Simulation summary

Compound  Space group  Case  Functional  Result
Zr3Ni6As5  Pmmn  -  r2SCAN  formation energy per atom -0.75 eV atom⁻¹
CaPuCl6  R-3, No. 148  -  r2SCAN+rVV10 shifted to the HSE06 gap  zero-frequency electronic refractive index 1.82; high-frequency relative permittivity 3.31; 589 nm refractive index 1.87; zero-frequency electronic birefringence Δn(0) 0.041; birefringence (λ = 589 nm) 0.057; Abbe no. 18
NbS2  -  sheet, +2% uniaxial strain in its plane, at right angles to a shortest lattice vector  r2SCAN  WF 5.42 eV
CdGeN2  Pna21  -  r2SCAN  hole Fröhlich polaron binding energy 110 meV; large-polaron binding energy for electrons 30 meV